DFT results

Within r²SCAN, NaBiReTcO6 (R3) is found to have a conventional cell volume (hexagonal axes) of 361.2 Å³ and a number of atoms in the cell of 30.